First-principles data

[HSE06, corrected for spin-orbit coupling] Ba3ThSe7 in Imm2: calculated band gap = 1.83 eV